DFT results

1. trigonal ordered Mg$_{0.5}$Cd$_{0.5}$CO$_3$ (P$\bar{3}$1c): DFT-r2SCAN magnetization M 0.00 μB per atom
2. CsFeO2 (P212121), transition: Néel: r2SCAN linear response, Monte Carlo T_N (linear response) 1054 K
3. trigonal Zn$_2$BeS$_3$ (P3m1): GLLB-SC average electron effective mass 0.25 m0
4. hexagonal SnCoZr (P$\bar{6}$2m), (11$\bar{2}$1) facet: learned potential, on a structure that it relaxed and DFT didn't ΔE_C* (MLFF energy and relaxation, not DFT-relaxed) 1.69 eV, E$_{ads}$ of CH$_3$ (MLIP energy and geometry, no DFT relaxation) -0.29 eV, E$_{ads}$(C) − E$_{ads}$(CH$_3$) (ML potential energies and geometry, not DFT-relaxed) 1.99 eV
5. InAlP2 (P-4m2), +0.8% biaxial strain in the (100) plane: PET-OMat-S (machine-learned potential) atomic volume 23.7 Å³ per atom
6. ordered In$_{0.5}$Al$_{0.25}$Ga$_{0.25}$Se, two-dimensional crystal: DFT-HSE06 calculated VBM–CBM gap 2.31 eV
7. C40 VSi$_2$ (P6$_4$22): DFT-PBE volumetric mass density 4.64 g/cm³, signed distance to the hull of all other phases (positive above) -151 meV atom⁻¹, energy of cohesion 5.32 eV/atom, electronic density of states at the Fermi level N(E$_F$) 0.70 per eV per atom [measured: density = 4.71 g/cm³ (CrSi2 type, X-ray density)]
8. tetragonal InBN$_2$ (P$\bar{4}$m2), biaxially strained by -3% in the (001) plane: DFT-PBEsol (remark: without LO-TO splitting) highest Γ-point phonon frequency 918 cm-1
9. trigonal Rh$_3$KTe$_3$ (P31m): r2SCAN+rVV10 volumetric mass density 6.74 g/cm³, energy of cohesion 4.05 eV/atom, electronic density of states at the Fermi level N(E$_F$) 0.444 per eV per atom
10. hexagonal AlZr$_2$N (P6$_3$/mmc): r2SCAN+rVV10 volumetric mass density 5.69 g/cm³, signed distance to the hull of all other phases (positive above) 55 meV atom⁻¹, energy of cohesion 6.36 eV/atom, electronic density of states at the Fermi level N(E$_F$) 0.37 per eV per atom
11. tetragonal MnRb$_2$Br$_5$ (P4/mmm): r2SCAN+U+rVV10 (remark: the magnetic order is undecided) largest atomic magnetic moment 4.10 μ_B, saturation magnetization 0.17 T, magnitude of the spin polarisation P at the Fermi energy 100 %, E(lowest non-FM order) − E(FM) 3 meV per magnetic atom
12. beta-brass (CuZn) (Pm-3m): DFT-PBEsol room-temperature resistivity 4.4 uOhm cm [measured: resistivity = 6 μΩ cm (298 K)]
13. InAl3O6 (R3): DFT-HSE06 calculated smallest valence-to-conduction band gap at the same k-point 5.543 eV
14. Heusler InMnNi$_2$: DFT-PBE volumetric mass density 8.57 g/cm³, signed distance to the hull of all other phases (positive above) 97 meV atom⁻¹, energy of cohesion 4.01 eV/atom, electronic density of states at the Fermi level N(E$_F$) 0.68 per eV per atom
15. orthorhombic AlGaInAs$_3$ (Imm2): DFT (LDA) calculated VBM–CBM gap 0.32 eV
16. hexagonal Os$_5$Re$_2$C (P$\bar{6}$m2): DFT-r2SCAN magnetization M 0.00 μB per atom
17. Li2ZrO3 (C2/m): DFT-r2SCAN magnetization M 0.00 μB per atom
18. monoclinic FeK$_2$F$_6$ (C2/m): DFT-r2SCAN volumetric mass density 3.27 g/cm³, signed distance to the hull of all other phases (positive above) -28 meV atom⁻¹, energy of cohesion 4.01 eV/atom
19. tetragonal NiMnThGe$_2$ (I$\bar{4}$m2): DFT-PBE magnetization M 0.70 μB per atom
20. orthorhombic Sn$_2$LaLi (Cmcm): DFT-r2SCAN calculated VBM–CBM gap 0.00 eV
21. cubic BeOs$_2$Si (Fm$\bar{3}$m): DFT-r2SCAN magnetization M 0.00 μB per atom
22. Ta2CoC2 (Immm): DFT-r2SCAN largest atomic magnetic moment 0.19 μ_B, saturation magnetization 0.06 T, magnitude of the spin polarisation P at the Fermi energy 3 %, E(lowest non-FM order) − E(FM) 0.0 meV per magnetic atom
23. orthorhombic MoW$_2$RuC$_4$ (Pmm2): SevenNet-0 (machine-learned potential) Voigt–Reuss–Hill shear modulus 82.08 GPa, isotropic Young's modulus in the Voigt–Reuss–Hill (VRH) scheme 223.0 GPa, Poisson's ratio (Voigt–Reuss–Hill average) 0.358, polycrystalline longitudinal sound velocity 5.534 km/s, polycrystalline shear wave velocity 2.599 km/s, θ$_D$ from elastic constants 398.2 K
24. AlB2-type ScB$_2$, shear strain of +3% between the [11$\bar{2}$0] and [0001] directions: DFT-PBE calculated VBM–CBM gap 0.00 eV [measured: unstrained ScB2 (P6/mmm): band gap = 0 eV (a metal, no gap)]